Computed values

[SevenNet-l3i5 (machine-learned potential)] Co2AgCu in I-4m2: cell volume (Z = 8) = 417.8 Å³, volume per atom = 13.06 Å³
[DFT-r2SCAN] Ti3Si in Pm-3m: cell volume = 62.08 Å³, number of atoms in the cell = 4
[r2SCAN+rVV10] Si4BiAs5 in P-3m1: cell volume (Z = 2) = 493.0 Å³, volume per atom = 24.65 Å³
[DFT-r2SCAN] Mo3Ru2N in P4_132: cell volume = 313.7 Å³, number of atoms in the cell = 24
[DFT-PBEsol] rock-salt CaS in Fm-3m: cell volume (Z = 4) = 178.8 Å³, volume per atom = 22.35 Å³
[HISS] Ba3Mn2O5 in Immm (remark: not the ground state): cell volume (Z = 2) = 324.1 Å³, volume per atom = 16.20 Å³
[DFT-PBEsol] YAu2In in P63/mmc: cell volume (8 atoms) = 169.3 Å³
[r2SCAN+U] LiFeVO4 in Pnma: cell volume (Z = 4) = 312.5 Å³